{"formula": "Fe3InSn5", "sg": "P6/mmm", "xc": "r²SCAN", "lightness in the CIE L*a*b* color space": 84, "CIELAB a*": -2, "color parameter b*": 0.00, "chroma C*": 2}